[r²SCAN] SnCd6S3Se4 (space group R3m): unit cell volume (hexagonal axes) = 941.6 Å³, number of atoms in the cell = 42
[r²SCAN] Ca2AgRh3O8 (space group R3m): unit cell volume (hexagonal axes, Z = 3) = 541.8 Å³